monoclinic Mo3WTe2S2Se4 (Pm, no. 6), 4 + 4 superlattice by HSE06+D3 -> mean distance from S to its 3 nearest neighbours 2.402 Å, mean distance from Te to its 3 nearest neighbours 2.680 Å